CuCoPtS4 (Imma) was studied in HSE06 + SOC, where its intrinsic charge-carrier density (ni, 600 K) equals 1.7e+15 cm⁻³ and its intrinsic charge-carrier density (ni, 900 K) equals 1.6e+17 cm⁻³. Within HISS, NbIr3 (Pm-3m) is found to have a theoretical band gap Eg of 0.0 eV. Within r²SCAN+rVV10, without spin-orbit coupling, over all directions, RhSiSe (P21/c) is found to have an electron effective mass m* of 0.46 m₀. Within r²SCAN, Y2Ag2Si3 (Cmcm) is found to have an Y-4d N(EF) per eV per Y atom of 0.43, an Ag-4d N(EF) per eV per Ag atom of 0.051 and a Si-3p N(EF) per eV per Si atom of 0.17. Within HSE06, RbAgPu2S4 (Cmcm) is found to have a theoretical band gap Eg of 1.1 eV. Within HSE06 + SOC, Zn0.875Mg0.125Se/Zn0.5625Mg0.4375S0.6875Se0.3125 on GaAs(001) is found to have a conduction band offset of Zn0.5625Mg0.4375S0.6875Se0.3125 with respect to Zn0.875Mg0.125Se of 0.208 eV, a valence band offset of Zn0.875Mg0.125Se with respect to Zn0.5625Mg0.4375S0.6875Se0.3125 of 0.623 eV, a theoretical Eg(Zn0.875Mg0.125Se) of 2.42 eV and a theoretical Eg(Zn0.5625Mg0.4375S0.6875Se0.3125) of 3.25 eV. Ba3Zn2Bi2Sb2 (C2/m) was studied in r²SCAN+rVV10, where its color coordinate L* equals 72, its a* (CIELAB colour) equals -1, its b* coordinate in CIELAB colour space equals 0.00 and its chroma (C*ab) equals 1. Within r²SCAN, Fe4Rh5In (P4/mmm) is found to have a bulk modulus B0 of 199 GPa. Y2Fe3Ge4 (Cmce) was studied in r²SCAN, where its atomic volume equals 17 Å³ per atom. Within HSE06, the Lu2Cu(SO4)2(TeO3)2 (01-1) surface (P-1) (O termination above O, half a plane of S, O, O and Lu, from the bulk band edges) is found to have a surface ionisation energy of 10.3 eV. Within r²SCAN, Nb2Co3Ga (P63/mmc) is found to have an average spin moment per Co atom including induced moments of 2.14 μ_B. Within r²SCAN, Na2LaPuO6 (P21/c) is found to have an electron effective mass along a direction 6° from the reciprocal axis c* of 12 m₀, an electron effective mass along b of 13 m₀ and an electron m* at 6° relative to the a axis of 16 m₀.